TiMoN2 (space group P-3m1) / r2SCAN+rVV10 / unit-cell volume 39.12 Å³ / number of formula units Z 1 / volume per atom 9.780 Å³
Zr2N2O (space group C2/m) / r2SCAN+D3(BJ)-ATM / cell volume 278.0 Å³ / number of atoms in the cell 20
Sr₃Ca₃Nb₂O₈ (space group Fmmm, orthorhombic) / r²SCAN / cell volume V 893.1 Å³ / number of atoms in the cell 64
Au3Al (space group P-6m2) / SCAN / volume of the unit cell 67.62 Å³ / number of atoms in the cell 4
K₂HfS₃ (space group Cmc2₁, orthorhombic) / r2SCAN+rVV10 / cell volume V (24 atoms) 674.6 Å³
L11 NiCu (space group R3̄m, rhombohedral) / EAM (force field) / cell volume V (hexagonal axes) 67.94 Å³ / number of atoms in the cell 6
ZrSi₅N₈ (space group I4̄, tetragonal) / vdW-DF3-opt2 / unit-cell volume (Z = 2) 298.1 Å³ / volume per atom 10.64 Å³
DyZnAl (space group P-62m) / MACE-MPA-0 (machine-learned potential) / cell volume 183.2 Å³ / number of formula units Z 3